First-principles data

DFT-r2SCAN predicts that Rb3HSe2O8 (space group C2/c) has a calculated least direct gap of 4.71 eV.

DFT-r2SCAN predicts that Cs2N4O12Pd (space group P21/c) has a calculated least direct gap of 2.44 eV.

DFT-HSE06 gives Li2SbS3 (space group P-1) a calculated least direct gap of 2.65 eV and a calculated band gap with spin-orbit coupling of 2.58 eV.

DFT-HSE06 predicts that Na8InGa17(N3)8N18 (space group Pm) has a calculated least direct gap of 2.81 eV.

DFT-HSE06 predicts that RbSb2Se4 (space group P-1) has a calculated least direct gap of 1.99 eV, a calculated band gap with spin-orbit coupling of 1.57 eV and a calculated least direct gap with spin-orbit coupling of 1.95 eV.

DFT-HSE06 gives K3N6NpTh2 (space group C2/m) a calculated least direct gap of 2.17 eV, a calculated band gap with spin-orbit coupling of 1.85 eV and a calculated least direct gap with spin-orbit coupling of 1.85 eV.

DFT-HSE06 predicts that AgIn2SbTe2 (space group I-4m2) has a calculated least direct gap of 0.50 eV, a calculated band gap with spin-orbit coupling of 0.27 eV and a calculated least direct gap with spin-orbit coupling of 0.27 eV.

DFT-HSE06 predicts that Cu2Li2NaO4 (space group C2/m) has a calculated least direct gap of 1.89 eV.

DFT-HSE06 gives beta-Li2TiO3 (space group C2/c) a calculated least direct gap of 4.96 eV and a calculated band gap with spin-orbit coupling of 4.76 eV.

DFT-HSE06 predicts that F5Na2Sc (space group Cmcm) has a calculated least direct gap of 8.78 eV and a calculated band gap with spin-orbit coupling of 8.78 eV.

r2SCAN+rVV10 predicts that RbLaZnTe3 (space group Cmcm) has a calculated least direct gap of 1.91 eV and a calculated band gap with spin-orbit coupling of 1.72 eV.

DFT-r2SCAN gives Nd2O12W3 (space group C2/c) (remark: 4f levels left out) a calculated least direct gap of 4.28 eV, a calculated band gap with spin-orbit coupling of 4.16 eV and a calculated least direct gap with spin-orbit coupling of 4.23 eV.

DFT-HSE06 gives O3PuSc (space group Pnma) a calculated least direct gap of 2.96 eV.

DFT-HSE06 predicts that NaAlCr2O8 (space group C2/m) has a calculated least direct gap of 3.65 eV and a calculated band gap with spin-orbit coupling of 3.57 eV.

DFT-r2SCAN predicts that Ag2BeGeO4 (space group I-4) has a calculated least direct gap of 1.32 eV.

DFT-HSE06 predicts that BaMgTe2 (space group Pnma) has a calculated least direct gap of 1.95 eV, a calculated band gap with spin-orbit coupling of 1.81 eV and a calculated least direct gap with spin-orbit coupling of 1.81 eV.

DFT-HSE06 gives Cs2ReI6 (space group Fm-3m) a calculated least direct gap of 2.05 eV.

DFT-HSE06 gives Ag3Cl2F6V (space group C2/m) a calculated least direct gap of 1.26 eV and a calculated band gap with spin-orbit coupling of 1.22 eV.

GW (G0W0@r2SCAN) predicts that Bi2O2S (space group Pnnm) has a calculated least direct gap of 2.08 eV, a quasiparticle weight at valence top of 0.76, a quasiparticle weight at conduction bottom of 0.81, a calculated band gap with spin-orbit coupling of 1.37 eV and a calculated least direct gap with spin-orbit coupling of 1.76 eV.

DFT-HSE06 gives Al3As2CuTe2 (space group P-4m2) a calculated least direct gap of 1.58 eV and a calculated band gap with spin-orbit coupling of 1.42 eV.

DFT-HSE06 gives CsMgSe3Y (space group P21/m) a calculated least direct gap of 3.20 eV and a calculated band gap with spin-orbit coupling of 3.11 eV.

GW (G0W0@r2SCAN) predicts that Ga3O3(PO4) (space group R3m) has a calculated least direct gap of 6.61 eV, a quasiparticle weight at valence top of 0.80, a quasiparticle weight at conduction bottom of 0.85, a calculated band gap with spin-orbit coupling of 6.51 eV and a calculated least direct gap with spin-orbit coupling of 6.61 eV.

DFT-HSE06 gives N2TiZn (space group P3m1) a calculated least direct gap of 2.53 eV, a density of 5.56 g/cm³ and an energy above competing phases of 49 meV/atom.

DFT-HSE06 gives Ba5Re3O15(NO3) (space group P63cm) a calculated least direct gap of 3.99 eV, a calculated band gap with spin-orbit coupling of 3.97 eV and a calculated least direct gap with spin-orbit coupling of 3.98 eV.

DFT-HSE06 predicts that KLiCdH4 (space group P63) has a calculated least direct gap of 5.21 eV and a calculated band gap with spin-orbit coupling of 5.09 eV.

DFT-HSE06 predicts that AcBaCeN3 (space group P21/m) has a calculated least direct gap of 1.88 eV, a calculated band gap with spin-orbit coupling of 1.81 eV and a calculated least direct gap with spin-orbit coupling of 1.81 eV.

DFT-HSE06 gives K4O17Pa3Si4 (space group C2/m) a calculated least direct gap of 0.85 eV.

DFT-HSE06 gives Cs2Ba2TeO6 (space group C2/m) a calculated least direct gap of 3.67 eV, a calculated band gap with spin-orbit coupling of 3.67 eV and a calculated least direct gap with spin-orbit coupling of 3.67 eV.

DFT-HSE06 gives BaHfSe3 (space group P-1) a calculated least direct gap of 0.62 eV, a calculated band gap with spin-orbit coupling of 0.47 eV and a calculated least direct gap with spin-orbit coupling of 0.47 eV.

DFT-HSE06 gives O7PV3 (space group R3m) a calculated least direct gap of 2.96 eV.

DFT-HSE06 predicts that Rb2AgTaS4 (space group Fddd) has a calculated least direct gap of 3.50 eV, a calculated band gap with spin-orbit coupling of 3.48 eV and a calculated least direct gap with spin-orbit coupling of 3.48 eV.

DFT-HSE06 gives Ca4O9Ta2 (space group P-3c1) a calculated least direct gap of 6.28 eV, a calculated band gap with spin-orbit coupling of 6.24 eV and a calculated least direct gap with spin-orbit coupling of 6.24 eV.